{"compound": "SnRu5Sc6", "space_group": "Immm", "system": "99Ru Mössbauer spectrum", "method": "r2SCAN", "average isomer shift relative to Ru metal [mm/s]": -0.14}